DFT results

Formula	Symmetry	System	Theory	Remark	Result	measured
tetragonal Na<sub>5</sub>Eu<sub>4</sub>Si<sub>4</sub>O<sub>16</sub>F	No. 82	-	r2SCAN	-	specific heat capacity at constant volume c<sub>V</sub> (T = 298 K) 0.507 kJ/(kg K)	-
Mg2ZnTe3	Cc	electrons	HSE06 + SOC	-	largest ratio of power factor to scattering time at room temperature with a thermopower of at least 100 μV/K in magnitude 1.7 ×10¹⁰ W/(m K² s)	-
F8RbRuTl2	P2/m, no. 10	-	r2SCAN	-	EFG tensor eigenvalue V<sub>zz</sub> for Rb -5.07 ×10²¹ V/m²; asymmetry parameter η of the Rb EFG tensor 0.04; magnitude of the Rb quadrupole coupling constant 16.4 MHz; position of the highest-frequency peak in the rubidium NQR spectrum 8.19 MHz; EFG tensor eigenvalue V<sub>zz</sub> for Tl 26.5 ×10²¹ V/m²; asymmetry parameter η of the Tl EFG tensor 0.79	-
orthorhombic La<sub>2</sub>IrAgGe<sub>4</sub>	No. 38	-	r2SCAN	-	La 5d partial density of states at the Fermi level per eV per La atom 0.36; La 4f partial density of states at the Fermi level per eV per La atom 0.076; Ir 5d partial density of states at the Fermi level per eV per Ir atom 0.35; Ag 4d partial density of states at the Fermi level per eV per Ag atom 0.070; Ge 4s partial density of states at the Fermi level per eV per Ge atom 0.034; Ge 4p partial density of states at the Fermi level per eV per Ge atom 0.23	-
tetragonal Mg<sub>2</sub>OS	No. 122	-	PBEsol	-	volume 16.3 Å3/atom	-
hexagonal VS	No. 194	-	r2SCAN	-	specific heat c at room temperature 0.539 kJ/(kg K)	-
CoAu2Ni2	I4mm	-	PBEsol	-	computed band gap 0.00 eV	-
anticotunnite Mg<sub>2</sub>Si	-	-	r2SCAN	-	Re(ε) at 633 nm 23; imaginary dielectric function ε<sub>2</sub>(633 nm) 28	-
monoclinic SnIrS(010) slab	No. 14	Sn-terminated, with S beneath	r2SCAN	-	workfunction 4.90 eV	-
Sc2Se3	Immm	+1% uniaxial strain along [010]	SCAN+rVV10	-	strain-induced change in total energy 0.863 meV atom⁻¹; σ (uniaxial, tension positive) 1.393 GPa	-
trigonal Ca<sub>2</sub>Ag<sub>6</sub>In	No. 164	-	r2SCAN	-	daylight transmission at 10 nm thickness 36 %; width of the photon-energy range with hyperbolic dispersion 0.00 eV; mean imaginary part of the interband dielectric function from 800 to 2500 nm 52	-
La10Ge3Bi3	P-62m	-	r2SCAN	-	average Bader charge of La 1.13 e; average Bader charge of Ge -1.91 e; average Bader charge of Bi -1.70 e	-
monoclinic Cu<sub>2</sub>ICl<sub>3</sub>	No. 6	-	HSE06	-	computed band gap 1.39 eV	-
LaNi2BiAs	P4/nmm	-	r2SCAN	-	R(450 nm) 41 %; R(550 nm) 47 %; R(633 nm) 50 %; R(650 nm) 49 %	-
triclinic CuIrF<sub>6</sub>	No. 2	temp. 600 K	r2SCAN	-	a-axis κ<sub>ph</sub> within one 100 nm crystallite 2.5 W/mK; b-axis κ<sub>ph</sub> within one 100 nm crystallite 1.5 W/mK; lattice thermal conductivity κ<sub>L</sub> of an individual 100 nm crystallite along the c axis 3.1 W/mK	-
monoclinic CsRbBe<sub>2</sub>As<sub>2</sub>	No. 8	-	r2SCAN+rVV10	-	hole effective mass along b 0.15 m_0; hole mass 7° off the ab-plane normal 20 m_0	-
monoclinic SrCa<sub>5</sub>O<sub>6</sub>	No. 12	electrons as charge carriers	r2SCAN + SOC	-	Seebeck coefficient (1e+18 cm⁻³ doping, 600 K) -619 uV/K; Seebeck coefficient (1e+19 cm⁻³ doping, 600 K) -422 uV/K; Seebeck coefficient (1e+20 cm⁻³ doping, 600 K) -230 uV/K; Seebeck coefficient (1e+21 cm⁻³ doping, 600 K) -76 uV/K	-
orthorhombic PtS<sub>2</sub>	No. 62	-	HSE06	-	computed E<sub>g</sub>^dir 1.38 eV; computed E<sub>g</sub> (with SOC) 1.14 eV; computed smallest same-k valence-to-conduction gap with SOC 1.43 eV	PtS2 (P-3m1): band gap 0.95 eV (layer-type structure)
cubic Sr<sub>2</sub>FeMoSe<sub>6</sub>	No. 225	-	r2SCAN+rVV10	-	magnetic moment 0.58 μB per atom	-
orthorhombic CaIn<sub>2</sub>O<sub>4</sub>	No. 63	-	r2SCAN	without LO-TO splitting	highest-frequency Γ mode without LO–TO splitting 633 cm-1	-
monoclinic ScHf<sub>3</sub>Pd<sub>4</sub>	No. 6	-	r2SCAN	-	unscreened Drude plasma energy 3.06 eV; lowest principal unscreened plasma frequency 2.76 eV; lowest volume plasmon energy E<sub>p</sub> 12.44 eV; −Re(ε)/Im(ε) at a wavelength of 633 nm 0.05; solar absorptance at zero transmittance 44 %; daylight transmission at 10 nm thickness 30 %	-
tetragonal W<sub>2</sub>AlSi	No. 99	-	r2SCAN	-	unscreened Drude plasma energy 3.84 eV; lowest principal unscreened plasma frequency 2.01 eV; lowest volume plasmon energy E<sub>p</sub> 22.87 eV; solar absorptance at zero transmittance 50 %; daylight transmission at 10 nm thickness 19 %; width of the photon-energy range with hyperbolic dispersion 0.22 eV	-
orthorhombic Ba<sub>2</sub>CuO<sub>3</sub>	No. 71	-	r2SCAN	-	0 K compliance matrix element S<sub>11</sub> 9.92 1/TPa; 0 K compliance matrix element S<sub>22</sub> 8.88 1/TPa; 0 K compliance matrix element S<sub>33</sub> 8.49 1/TPa; 0 K compliance matrix element S<sub>12</sub> -2.65 1/TPa; 0 K compliance matrix element S<sub>13</sub> -2.84 1/TPa; 0 K compliance matrix element S<sub>23</sub> -2.51 1/TPa	-
4H-SiC	No. 186	+1% biaxial strain in (10-10), no Poisson relaxation	HSE06	-	computed direct band gap 4.351 eV	unstrained SiC (3C, F-43m): smallest direct gap 6.0 eV (298 K)
NaSr2OsO6	P21/c	-	r2SCAN	-	minimum Os–O interatomic distance 1.86 Å; minimum Na–O interatomic distance 2.26 Å; minimum Sr–O interatomic distance 2.50 Å	-
B-Ta<sub>2</sub>O<sub>5</sub>	No. 15	point defect N<sub>O</sub>, 8f site at (0.11, 0.45, 0.97), most favorable growth conditions for the defect	r2SCAN with HSE06 band edges	-	E<sub>f</sub>(q = +3, E<sub>F</sub> = E<sub>VBM</sub>) -3.11 eV; E<sub>f</sub>(q = +2, E<sub>F</sub> = E<sub>VBM</sub>) -1.45 eV; E<sub>f</sub>(q = 0, E<sub>F</sub> = E<sub>VBM</sub>) 2.70 eV; E<sub>f</sub>(q = -1, E<sub>F</sub> = E<sub>VBM</sub>) 4.65 eV	-
Li5Mn5O12	C2/m	-	r2SCAN+U shifted to the HSE06 gap	-	long-wavelength limit of the optical refractive index n<sub>∞</sub> 2.21; clamped-ion dielectric permittivity ε(∞) 4.90; n(589 nm) 2.39; birefringence in the long-wavelength limit 0.345; double refraction for 589 nm light 0.486; E<sub>onset</sub> (direct absorption, α = 1/μm) 2.29 eV	-
orthorhombic Ho<sub>3</sub>ReB<sub>7</sub>	No. 63	point defect Va<sub>Ho</sub>[0], Wyckoff position 4c at (0, 0.24, 0.25), Ho-rich limit	r2SCAN	-	defect formation energy 5.08 eV	-
BaBiCuF7	P-1	-	r2SCAN	-	heat of formation -2.87 eV atom⁻¹	-
triclinic Y<sub>4</sub>Hf<sub>3</sub>O<sub>12</sub>	No. 2	point defect N<sub>O</sub>, Wyckoff 2i, x = 0.48, y = 0.12, z = 0.41, growth conditions giving the defect its lowest formation energy	r2SCAN with HSE06 band edges	-	E<sub>f</sub>(q = +3, E<sub>F</sub> = E<sub>VBM</sub>) -2.66 eV; E<sub>f</sub>(q = +2, E<sub>F</sub> = E<sub>VBM</sub>) -1.70 eV; E<sub>f</sub>(q = -1, E<sub>F</sub> = E<sub>VBM</sub>) 4.20 eV	-
tetragonal YPd<sub>2</sub>P<sub>2</sub>	No. 129	-	r2SCAN	-	Re(ε) at 633 nm 0.99; imaginary dielectric function ε<sub>2</sub>(633 nm) 13	-
rhombohedral Sr<sub>2</sub>GeI<sub>6</sub>	No. 166	-	r2SCAN+rVV10	doubtful: it includes the strain energy of another functional's geometry	heat of formation -1.62 eV atom⁻¹	-